DFT results

Ca3Cu2Si3 [Cmcm, orthorhombic] by r2SCAN (remark: metallic, and in good metals electrons carry most of the heat) => bulk modulus divided by modulus of rigidity 1.67, compressional wave velocity 5.72 km s⁻¹, transverse elastic wave velocity vt 3.30 km s⁻¹, average speed of sound 3.67 km s⁻¹, Debye temperature TD 396 K, minimum lattice thermal conductivity 0.90 W/m·K